formula & space group & method & result \\
\hline
Li3 Ni1 P2 Sr1 & R3m, #160 & r²SCAN & cell volume (hexagonal axes) 341.9 Å³; number of formula units Z 3 \\
Mg2 S1 Se1 & P4/mmm, #123 & AM05 & cell volume (4 atoms) 75.81 Å³; volume per atom 18.95 Å³ \\